Simulation summary

| compound | symmetry | system | method | remark | result |
|---|---|---|---|---|---|
| Ir5Co | P4/mmm | - | PET-OMat-S (machine-learned potential) | - | atomic volume 14 Å³ per atom |
| SnZn4Se2Te3 | R3m | - | PET-MAD-S 1.6 (machine-learned potential) | doubtful: it relaxed to a cell whose proportions differ from the given one's by over 8% | ΔEf -0.4 eV atom⁻¹ |
| tetragonal tungsten bronze Ba3Nb5O15 | - | - | r²SCAN+DMFT at 600 K | - | magnetic-ion character at the poorer band edge in DMFT, set to 0 if gapless or if a wide band determines the gap 0.00 % |
| Rb2HgSnTe4 | No. 121 | valence-band holes | r²SCAN + SOC | The undoped crystal's own electrons and holes change the coefficient by 10 μV/K or more up to 10¹⁸ per cm³ at 600 K and up to 10¹⁹ at 900 K, and the second set's often at heavier doping and lower temperature too. Those values, of which some even have their sign reversed, hang on the gap, and on giving electrons and holes the same relaxation time. r2SCAN usually makes a gap too narrow. HSE06 gives these bands a gap of 1.00 eV | largest ratio of power factor to scattering time at 300 K 7.4 ×10¹⁰ W/(m K² s); largest ratio of power factor to scattering time at 600 K 19 ×10¹⁰ W/(m K² s); largest ratio of power factor to scattering time at 900 K 27 ×10¹⁰ W/(m K² s) |
| LaCoIr | Imma | at 20 GPa | DFT (r2SCAN) | without LO-TO splitting | top zone-centre optical mode 278 cm⁻¹ |
| Ta3TiV2N6 | P-6 | - | DFT (PBEsol) | - | D(E) averaged from about 0.4 eV below to about 0.4 eV above EF 0.170 states/eV per atom; arithmetic mean of the Voigt and Reuss shear moduli 179.4 GPa; E_Hill 447.6 GPa; elastic stiffness coefficient c11 526.6 GPa; elastic stiffness coefficient c12 220.7 GPa; elastic stiffness coefficient c13 125.0 GPa |
| Sc2NiPt3Ga2 | No. 156 | - | DFT (r2SCAN) | - | B0 155 GPa |
| Ba4ZnAl3 | No. 25 | - | DFT (r2SCAN) | - | main component Vzz of the EFG tensor at Zn -7.93 ×10²¹ V/m²; Zn quadrupolar asymmetry parameter ηQ 0.37; modulus of the zinc nuclear quadrupole coupling e²Qq/h 23.4 MHz; max. NQR freq. (Zn) 6.84 MHz |
| K4Mo3O7(O2)4·2H2O | No. 2 | - | DFT (r2SCAN) | - | theoretical energy band gap 2.8 eV |
| Mn3ZnB4(111) slab | No. 47 | - | DFT (r2SCAN) | - | work function Φ 4.8 eV |
| Ca4PdO6 | No. 167 | - | DFT (r2SCAN) | - | centre wavenumber of the strongest Raman band 600 cm⁻¹; percentage share of the strongest Raman line in the spectrum's area 42; scattering efficiency of the strongest Raman-active phonon 1200 ×10⁻⁹ per cm per sr; Raman efficiency (total) 3000 ×10⁻⁹ per cm per sr; average electronic permittivity εel 4.67 |
| La2AuZn3 | Pmm2 | - | DFT (r2SCAN) | - | Fermi-level DOS including spin-orbit effects 0.80 per eV per atom |